{"compound": "Ag2SnBr6", "space_group": "Fm-3m", "method": "PET-OMAD-S (machine-learned potential)", "unit-cell volume [Å³]": 1026, "number of atoms in the cell": 36}
{"compound": "orthorhombic Cd5S4Se", "space_group": "Imm2", "method": "GGA-PBEsol", "conventional cell volume [Å³]": 504.8, "number of formula units Z": 2}
{"compound": "cubic Zr2Ni6Al5", "space_group": "Pm-3", "method": "revTPSS", "unit cell volume [Å³]": 520.6, "number of atoms in the cell": 39, "volume per atom [Å³]": 13.35}
{"compound": "hexagonal YScO3", "space_group": "P6_3/mmc", "method": "MACE-MPA-0 (machine-learned potential)", "unit cell volume (10 atoms) [Å³]": 138.6}
{"compound": "triclinic Cd2HgSeTe2", "space_group": "P1", "method": "r2SCAN+D3(BJ)", "unit cell volume [Å³]": 195.2, "number of atoms in the cell": 6}
{"compound": "Ba2CuAg3O4", "space_group": "C2/m", "method": "SevenNet-0 (machine-learned potential)", "unit cell volume [Å³]": 379.7, "number of formula units Z": 2}
{"compound": "orthorhombic ScTaPt2", "space_group": "Amm2", "method": "GGA-PBEsol", "unit-cell volume [Å³]": 134.7, "number of formula units Z": 2, "volume per atom [Å³]": 16.84}
{"compound": "In2Al2PSb3", "space_group": "P3m1", "method": "optB88-vdW", "unit-cell volume [Å³]": 244.1, "number of atoms in the cell": 8}